Q: What does r²SCAN give for Al2GaMgZn (space group I4mm)?
A: The conventional cell volume is 179.8 Å³, the number of atoms in the cell is 10 and the volume per atom is 17.98 Å³.